DFT results

DFT (r2SCAN) predicts that Y₂Cu₃Ga₅ in P4mm has a phonon-limited resistivity at 300 K along the best direction in r2SCAN of 14.54 μΩ cm, a ratio of the highest to the lowest resistivity by direction in r2SCAN of 1.81, a phonon-limited resistivity at 77 K by Ziman's formula in r2SCAN of 3.13 μΩ cm, a rise of the phonon-limited resistivity with temperature at 300 K in r2SCAN of 0.352 % per K, a Drude lifetime of the electrons at 300 K in r2SCAN of 9.9 fs and a plasma energy in r2SCAN of 5.38 eV.
DFT (r2SCAN) gives Ti₂V₃C₅ in R3̄m a phonon-limited resistivity at 300 K along the best direction in r2SCAN of 65.55 μΩ cm, a ratio of the highest to the lowest resistivity by direction in r2SCAN of 1.14, a phonon-limited resistivity at 77 K by Ziman's formula in r2SCAN of 7.34 μΩ cm, a rise of the phonon-limited resistivity with temperature at 300 K in r2SCAN of 0.415 % per K, a Drude lifetime of the electrons at 300 K in r2SCAN of 4.5 fs and a plasma energy in r2SCAN of 3.99 eV.